{"formula": "CsZnTlCl₄", "sg": "#107", "xc": "DFT-LDA", "cell volume V [Å³]": 374.8, "number of formula units Z": 2}
{"formula": "Mg₄TaNbN₆", "sg": "#5", "xc": "r2SCAN meta-GGA", "cell volume V [Å³]": 249.6, "number of atoms in the cell": 24}
{"formula": "AuCu3-type ScIn₃", "sg": "#221", "xc": "r²SCAN+SOC", "cell volume V (Z = 1) [Å³]": 90.84}
{"formula": "bcc Nb", "xc": "DFT (PBE)", "cell volume V [Å³]": 36.24, "number of atoms in the cell": 2}
{"formula": "KLiS", "sg": "#194", "xc": "DFT (PBEsol)", "cell volume V (6 atoms) [Å³]": 133.5, "volume per atom [Å³]": 22.24}
{"formula": "Sc₄PtAg", "sg": "#216", "xc": "r2SCAN meta-GGA", "cell volume V [Å³]": 2013, "number of atoms in the cell": 96, "volume per atom [Å³]": 20.97}
{"formula": "BaNiF₄", "sg": "#36", "xc": "DFT (PBE)", "cell volume V [Å³]": 364.1, "number of formula units Z": 4}
{"formula": "Ca3Au3SnP2", "sg": "P-62m", "xc": "r2SCAN meta-GGA", "cell volume V [Å³]": 188.8, "number of formula units Z": 1, "volume per atom [Å³]": 20.98}
{"formula": "HfVS₄", "sg": "#10", "xc": "rVV10", "cell volume V (6 atoms) [Å³]": 121.5}
{"formula": "Li₂Mn₂N₃", "sg": "#12", "xc": "r2SCAN meta-GGA", "cell volume V (Z = 2) [Å³]": 147.3}
{"formula": "ScOCl", "sg": "Pmmn", "xc": "r2SCAN meta-GGA", "cell volume V (6 atoms) [Å³]": 115.2}
{"formula": "BaCeN2", "sg": "P63/mmc", "xc": "DFT (PBEsol)", "cell volume V (Z = 2) [Å³]": 143.3}
{"formula": "TaP4", "sg": "C2/c", "xc": "PET-MAD-S 1.6 (machine-learned potential)", "cell volume V [Å³]": 343.6, "number of atoms in the cell": 20}
{"formula": "GeAs₂S₂Te₂", "sg": "#44", "xc": "DFT (PBEsol)", "cell volume V [Å³]": 335.1, "number of atoms in the cell": 14, "volume per atom [Å³]": 23.94}
{"formula": "CuAgGa₂Br₈", "sg": "#5", "xc": "r²SCAN+D3(BJ)", "cell volume V [Å³]": 721.2, "number of formula units Z": 2}
{"formula": "CaMgBiF", "sg": "#129", "xc": "PET-MAD-S 1.6 (machine-learned potential)", "cell volume V (Z = 2) [Å³]": 178.7, "volume per atom [Å³]": 22.34}
{"formula": "YScGaN₃", "sg": "#156", "xc": "LAK", "cell volume V (Z = 1) [Å³]": 72.36}
{"formula": "C₃Hf₃N₈", "sg": "#44", "xc": "PET-OMAD-S (machine-learned potential)", "cell volume V (28 atoms) [Å³]": 282.4}
{"formula": "Bi₄Mo₂O₁₁(O₂)", "sg": "#1", "xc": "r²SCAN+rVV10", "cell volume V [Å³]": 273.8, "number of formula units Z": 1}
{"formula": "BiAsO₄", "sg": "#11", "xc": "r2SCAN meta-GGA", "cell volume V (12 atoms) [Å³]": 178.3}
{"formula": "Ba₃Ag₂P₄", "sg": "#12", "xc": "HISS", "cell volume V [Å³]": 450.6, "number of atoms in the cell": 18}
{"formula": "In₂NP", "sg": "#115", "xc": "SCAN", "cell volume V (Z = 1) [Å³]": 80.62}
{"formula": "Zr₃TiN₄", "sg": "#139", "xc": "r2SCAN meta-GGA", "cell volume V [Å³]": 184.0, "number of atoms in the cell": 16, "volume per atom [Å³]": 11.50}
{"formula": "SrHF", "sg": "#216", "xc": "PET-MAD-S 1.6 (machine-learned potential)", "cell volume V (12 atoms) [Å³]": 194.0, "volume per atom [Å³]": 16.17}